## HfTi3C2N2 in I4/mmm
PBEsol results
elastic constant C33: 617.5 GPa
elastic constant C44: 187.9 GPa
Poisson's ratio (Hill average): 0.204
longitudinal speed of sound in a polycrystal: 8.454 km/s
transverse speed of sound in a polycrystal: 5.155 km/s
elastic Debye temperature: 781.2 K

## diaoyudaoite (NaAl11O17)
revPBE results
elastic constant C33: 244 GPa
elastic constant C44: 39.9 GPa
elastic constant C66: 90.4 GPa
measured: C33 = 230 GPa (beta alumina, single crystal, optical interferometry), C44 = 45 GPa (beta alumina, single crystal, optical interferometry), C66 = 108 GPa (beta alumina, single crystal, optical interferometry)

## Cu2HgSiSe4 in I-42m
r²SCAN results
elastic constant C33: 82.64 GPa
elastic constant C44: 34.91 GPa
Poisson's ratio (Hill average): 0.329
longitudinal speed of sound in a polycrystal: 4.036 km/s
transverse speed of sound in a polycrystal: 2.036 km/s
elastic Debye temperature: 240.7 K

## rock-salt RbI
revTPSS results
elastic constant C33: 21.6 GPa
elastic constant C44: 2.9 GPa
elastic constant C66: 2.9 GPa
measured: C44 = 2.78 GPa (NaCl structure, single crystal, 298 K, adiabatic, ultrasonic)

## L12 NbRh3
r²SCAN results
elastic constant C33: 432 GPa
elastic constant C44: 194 GPa
elastic constant C66: 194 GPa

## Sr2PtCuAs2 in P-6m2
HSE06 results
elastic constant C33: 94.99 GPa
elastic constant C44: 31.92 GPa
Poisson's ratio (Hill average): 0.269
longitudinal speed of sound in a polycrystal: 4.153 km/s
transverse speed of sound in a polycrystal: 2.335 km/s
elastic Debye temperature: 271.1 K